compound; symmetry; method; result
trigonal SrMg2Sb2; P-3m1, No. 164; DFT-r2SCAN; "conventional cell volume (Z = 1) 151.8 Å³; volume per atom 30.35 Å³"
hexagonal Mo2RhC; P63/mmc, No. 194; MACE-MPA-0 (machine-learned potential); conventional cell volume (Z = 2) 102.4 Å³
orthorhombic Cs2SiN2; Ibam, No. 72; DFT-r2SCAN; "conventional cell volume 468.4 Å³; number of formula units Z 4"
ZrPb2; Cmcm; DFT-PBEsol; "conventional cell volume 295.6 Å³; number of atoms in the cell 12"